First-principles data

hcp Os was studied in PBE+rVV10L, where its unit cell volume equals 28.40 Å³ and its number of atoms in the cell equals 2.